r²SCAN predicts that monoclinic intermetallic NiPd2Ga8 (#12) has an energy above hull of 78 meV/atom, a cohesive energy of 3.51 eV/atom, a states at Fermi level of 0.26 per eV per atom, an unenhanced Sommerfeld coefficient of 6.8 mJ/(mol K²) and a density of 7.86 g/cm³.
r²SCAN gives orthorhombic calcium copper germanide CaCuGe (#62) an energy above hull of 0.0 meV/atom, a cohesive energy of 3.80 eV/atom, a states at Fermi level of 0.28 per eV per atom, an unenhanced Sommerfeld coefficient of 2.01 mJ/(mol K²) and a density of 5.13 g/cm³.
r²SCAN predicts that cubic intermetallic Li2YIn (#225) has an energy above hull of 0.0 meV/atom, a cohesive energy of 2.80 eV/atom, a states at Fermi level of 0.22 per eV per atom, an unenhanced Sommerfeld coefficient of 2.04 mJ/(mol K²) and a density of 4.51 g/cm³.
r²SCAN gives monoclinic intermetallic BaMg11Au (#12) an energy above hull of 31 meV/atom, a cohesive energy of 2.02 eV/atom, a states at Fermi level of 0.45 per eV per atom, an unenhanced Sommerfeld coefficient of 13.8 mJ/(mol K²), a density of 3.18 g/cm³ and a formation energy with spin-orbit coupling of -0.154 eV/atom.
r²SCAN predicts that PdAgZn2 (P4/mmm) has an energy above hull of 33 meV/atom, a cohesive energy of 2.78 eV/atom, a states at Fermi level of 0.30 per eV per atom, an unenhanced Sommerfeld coefficient of 2.80 mJ/(mol K²) and a density of 9.71 g/cm³.
r²SCAN gives Y3Ni4Zn4 (Immm) an energy above hull of 46 meV/atom, a cohesive energy of 3.73 eV/atom, a states at Fermi level of 0.50 per eV per atom, an unenhanced Sommerfeld coefficient of 13.0 mJ/(mol K²) and a density of 6.86 g/cm³.
r²SCAN gives Zr2CuAl3 (P6/mmm) an energy above hull of 67 meV/atom, a cohesive energy of 4.84 eV/atom, a states at Fermi level of 0.41 per eV per atom, an unenhanced Sommerfeld coefficient of 5.82 mJ/(mol K²) and a density of 5.20 g/cm³.
r²SCAN gives cubic magnesium rhodium boride Mg8Rh4B (#227) an energy above hull of 0.0 meV/atom, a cohesive energy of 3.65 eV/atom, a states at Fermi level of 0.41 per eV per atom, an unenhanced Sommerfeld coefficient of 12.5 mJ/(mol K²) and a density of 4.57 g/cm³.